Simulation summary

Ag3Hg2In3Te8 (space group P-4, No. 81), CB electrons by r²SCAN + SOC (remark: The undoped crystal's own electrons and holes change the coefficient by 10 μV/K or more up to 10¹⁸ per cm³ at 600 K and up to 10¹⁹ at 900 K, and the second set's often at heavier doping and lower temperature too. Those values hang on the gap, and on giving electrons and holes the same relaxation time. r2SCAN usually makes a gap too narrow. HSE06 gives these bands a gap of 0.48 eV) → 600 K Seebeck coefficient when doped to 1e+18 carriers per cubic centimeter -120 uV/K, 600 K Seebeck coefficient when doped to 1e+19 carriers per cubic centimeter -89 uV/K
Sr7Zr(BO3)6 (space group R-3), electrons by HSE06 + SOC → 600 K Seebeck coefficient when doped to 1e+18 carriers per cubic centimeter -628 uV/K, 600 K Seebeck coefficient when doped to 1e+19 carriers per cubic centimeter -430 uV/K, 600 K Seebeck coefficient when doped to 1e+20 carriers per cubic centimeter -238 uV/K, 600 K Seebeck coefficient when doped to 1e+21 carriers per cubic centimeter -77 uV/K
wurtzite ZnTe (space group P63mc), holes by HSE06 + SOC → 600 K Seebeck coefficient when doped to 1e+18 carriers per cubic centimeter 530 uV/K, 600 K Seebeck coefficient when doped to 1e+19 carriers per cubic centimeter 337 uV/K, 600 K Seebeck coefficient when doped to 1e+20 carriers per cubic centimeter 169 uV/K, 600 K Seebeck coefficient when doped to 1e+21 carriers per cubic centimeter 50 uV/K
Ca2Ti3O8 (space group C2/m, No. 12), valence-band holes by HSE06 + SOC → 600 K Seebeck coefficient when doped to 1e+18 carriers per cubic centimeter 792 uV/K, 600 K Seebeck coefficient when doped to 1e+19 carriers per cubic centimeter 593 uV/K, 600 K Seebeck coefficient when doped to 1e+20 carriers per cubic centimeter 396 uV/K, 600 K Seebeck coefficient when doped to 1e+21 carriers per cubic centimeter 202 uV/K
CaGaN (space group P4/nmm, No. 129), CB electrons by r²SCAN + SOC (remark: The undoped crystal's own electrons and holes change the coefficient by 10 μV/K or more up to 10²¹ per cm³ at 300 K, up to 10²¹ at 600 K and up to 10²¹ at 900 K, and the second set's often at heavier doping and lower temperature too. Those values hang on the overlap, and on giving electrons and holes the same relaxation time. r2SCAN can close a real gap. HSE06 gives these bands no gap) → 600 K Seebeck coefficient when doped to 1e+18 carriers per cubic centimeter -11 uV/K, 600 K Seebeck coefficient when doped to 1e+19 carriers per cubic centimeter -11 uV/K, 600 K Seebeck coefficient when doped to 1e+20 carriers per cubic centimeter -11 uV/K, 600 K Seebeck coefficient when doped to 1e+21 carriers per cubic centimeter -10 uV/K
BiAuSeS (space group R3m, No. 160), CB electrons by HSE06 + SOC → 600 K Seebeck coefficient when doped to 1e+18 carriers per cubic centimeter -446 uV/K, 600 K Seebeck coefficient when doped to 1e+19 carriers per cubic centimeter -259 uV/K, 600 K Seebeck coefficient when doped to 1e+20 carriers per cubic centimeter -105 uV/K
Ga2TiO5 (space group P21, No. 4), CB electrons by r²SCAN + SOC → 600 K Seebeck coefficient when doped to 1e+18 carriers per cubic centimeter -705 uV/K, 600 K Seebeck coefficient when doped to 1e+19 carriers per cubic centimeter -507 uV/K, 600 K Seebeck coefficient when doped to 1e+20 carriers per cubic centimeter -311 uV/K, 600 K Seebeck coefficient when doped to 1e+21 carriers per cubic centimeter -127 uV/K
BaVO2(PO4) (space group P21/c, No. 14), valence-band holes by HSE06 + SOC → 600 K Seebeck coefficient when doped to 1e+18 carriers per cubic centimeter 749 uV/K, 600 K Seebeck coefficient when doped to 1e+19 carriers per cubic centimeter 551 uV/K, 600 K Seebeck coefficient when doped to 1e+20 carriers per cubic centimeter 354 uV/K, 600 K Seebeck coefficient when doped to 1e+21 carriers per cubic centimeter 165 uV/K
Rh2UO6 (space group P42/mnm, No. 136), valence-band holes by r²SCAN + SOC (remark: The undoped crystal's own electrons and holes change the coefficient by 10 μV/K or more up to 10¹⁹ per cm³ at 600 K and up to 10²⁰ at 900 K, and the second set's often at heavier doping and lower temperature too. Those values hang on the gap, and on giving electrons and holes the same relaxation time. r2SCAN usually makes a gap too narrow. HSE06 gives these bands a gap of 1.96 eV) → 600 K Seebeck coefficient when doped to 1e+18 carriers per cubic centimeter 455 uV/K, 600 K Seebeck coefficient when doped to 1e+19 carriers per cubic centimeter 462 uV/K, 600 K Seebeck coefficient when doped to 1e+20 carriers per cubic centimeter 378 uV/K, 600 K Seebeck coefficient when doped to 1e+21 carriers per cubic centimeter 190 uV/K
Cs2AgTaS4 (space group Fddd, No. 70), valence-band holes by HSE06 + SOC → 600 K Seebeck coefficient when doped to 1e+18 carriers per cubic centimeter 748 uV/K, 600 K Seebeck coefficient when doped to 1e+19 carriers per cubic centimeter 550 uV/K, 600 K Seebeck coefficient when doped to 1e+20 carriers per cubic centimeter 352 uV/K, 600 K Seebeck coefficient when doped to 1e+21 carriers per cubic centimeter 158 uV/K
Sr4AsNTe (space group Cmcm, No. 63), CB electrons by HSE06 + SOC → 600 K Seebeck coefficient when doped to 1e+18 carriers per cubic centimeter -457 uV/K, 600 K Seebeck coefficient when doped to 1e+19 carriers per cubic centimeter -264 uV/K, 600 K Seebeck coefficient when doped to 1e+20 carriers per cubic centimeter -99 uV/K
CdSb2O6 (space group P-31m, No. 162), CB electrons by HSE06 + SOC → 600 K Seebeck coefficient when doped to 1e+18 carriers per cubic centimeter -418 uV/K, 600 K Seebeck coefficient when doped to 1e+19 carriers per cubic centimeter -226 uV/K, 600 K Seebeck coefficient when doped to 1e+20 carriers per cubic centimeter -76 uV/K
Ba2AlH7 (space group C2/c, No. 15), valence-band holes by HSE06 + SOC → 600 K Seebeck coefficient when doped to 1e+18 carriers per cubic centimeter 723 uV/K, 600 K Seebeck coefficient when doped to 1e+19 carriers per cubic centimeter 525 uV/K, 600 K Seebeck coefficient when doped to 1e+20 carriers per cubic centimeter 328 uV/K, 600 K Seebeck coefficient when doped to 1e+21 carriers per cubic centimeter 140 uV/K
CuAs3O8 (space group C2/m, No. 12), CB electrons by HSE06 + SOC → 600 K Seebeck coefficient when doped to 1e+18 carriers per cubic centimeter -533 uV/K, 600 K Seebeck coefficient when doped to 1e+19 carriers per cubic centimeter -336 uV/K, 600 K Seebeck coefficient when doped to 1e+20 carriers per cubic centimeter -152 uV/K, 600 K Seebeck coefficient when doped to 1e+21 carriers per cubic centimeter -38 uV/K
Nb5Ga13 (space group Cmmm), electrons by HSE06 + SOC → 600 K Seebeck coefficient when doped to 1e+18 carriers per cubic centimeter 18 uV/K, 600 K Seebeck coefficient when doped to 1e+19 carriers per cubic centimeter 18 uV/K, 600 K Seebeck coefficient when doped to 1e+20 carriers per cubic centimeter 18 uV/K, 600 K Seebeck coefficient when doped to 1e+21 carriers per cubic centimeter 18 uV/K
SrLa2Se4 (space group I-42d, No. 122), CB electrons by HSE06 + SOC → 600 K Seebeck coefficient when doped to 1e+18 carriers per cubic centimeter -582 uV/K, 600 K Seebeck coefficient when doped to 1e+19 carriers per cubic centimeter -388 uV/K, 600 K Seebeck coefficient when doped to 1e+20 carriers per cubic centimeter -229 uV/K, 600 K Seebeck coefficient when doped to 1e+21 carriers per cubic centimeter -127 uV/K